Calculated properties

At the DFT-HSE06 level, AgInSb (I4mm) shows a conventional cell volume of 142.0 Å³ and a number of formula units Z of 2.